DFT results

- Mg2PdAu6 [C2/m]: DFT-r2SCAN density of states within about 0.2 eV of the Fermi level 0.270 states/eV per atom